First-principles data

Q: What does r2SCAN+U give for KPuCl5 (C2/c, monoclinic)?
A: The dNN(Pu–Cl) is 2.54 Å and the dNN(K–Cl) is 3.15 Å.

Q: What does r2SCAN meta-GGA give for BaCuCmO2(BO3) (P4bm, tetragonal)?
A: The dNN(B–O) is 1.38 Å, the dNN(Cu–O) is 1.93 Å, the dNN(Cm–O) is 2.46 Å and the dNN(Ba–O) is 2.79 Å.

Q: What does r2SCAN+rVV10 give for Sr2IrN (P4/mmm)?
A: The dNN(Ir–N) is 1.88 Å and the dNN(Sr–N) is 2.68 Å.

Task: estimate the r2SCAN+rVV10 result for Y8GeSb4Se3 (R-3m).
Answer: dNN(Y–Ge) 2.90 Å, dNN(Y–Se) 2.97 Å and dNN(Y–Sb) 3.02 Å

Q: What does r2SCAN meta-GGA give for Ag4HgGe2S7 (Cc)?
A: The dNN(Ge–S) is 2.18 Å, the dNN(Ag–S) is 2.48 Å and the dNN(Hg–S) is 2.50 Å.

Q: What does r2SCAN meta-GGA give for LaYAl4 (F-43m, cubic)?
A: The dNN(Al–Al) is 2.83 Å, the dNN(La–Al) is 3.32 Å and the dNN(Y–Al) is 3.32 Å.

Q: What does r2SCAN meta-GGA give for Y3Mg3PdGe2 (P-62m, hexagonal)?
A: The dNN(Mg–Pd) is 2.76 Å, the dNN(Mg–Ge) is 2.83 Å and the dNN(Y–Pd) is 3.04 Å.

Q: What does r2SCAN meta-GGA give for V3Ru4Zn (Pmmm, orthorhombic)?
A: The dNN(V–Ru) is 2.51 Å and the dNN(Ru–Zn) is 2.59 Å.